- BaZnSn3 (I4mm): DFT (r2SCAN) ε′(633 nm) 4.4, imaginary part of the dielectric function at 633 nm 23
- orthorhombic Ni₂SrSi (#59): DFT (r2SCAN) ε′(633 nm) -1.8, imaginary part of the dielectric function at 633 nm 16
- monoclinic Zn₃Ni₂Sc₂ (#12): DFT (r2SCAN) ε′(633 nm) -5.0, imaginary part of the dielectric function at 633 nm 16
- PdAu2Zn (I4/mmm): DFT (r2SCAN) ε′(633 nm) -11, imaginary part of the dielectric function at 633 nm 17
- orthorhombic GaIn₄Ag₈ (#25): DFT (r2SCAN) ε′(633 nm) -22, imaginary part of the dielectric function at 633 nm 13
- hexagonal Al₃PtIr₂Zr₃ (#189): DFT (r2SCAN) ε′(633 nm) 7.9, imaginary part of the dielectric function at 633 nm 29
- tetragonal Zr₉HfMg₂ (#123): DFT (r2SCAN) ε′(633 nm) -6.0, imaginary part of the dielectric function at 633 nm 21
- Ca2YZn4Ge4 (Immm): DFT (r2SCAN) ε′(633 nm) 10, imaginary part of the dielectric function at 633 nm 15
- monoclinic Zn₁₁AuY (#12): DFT (r2SCAN) ε′(633 nm) -8.2, imaginary part of the dielectric function at 633 nm 25
- tetragonal Ni₉MoSc₂ (#123): DFT (r2SCAN) ε′(633 nm) 10, imaginary part of the dielectric function at 633 nm 40
- rhombohedral Cr₃N₂ (#167): DFT (r2SCAN) ε′(633 nm) 2.9, imaginary part of the dielectric function at 633 nm 23
- tetragonal ZrGeAs (#129): DFT (r2SCAN) ε′(633 nm) 10, imaginary part of the dielectric function at 633 nm 15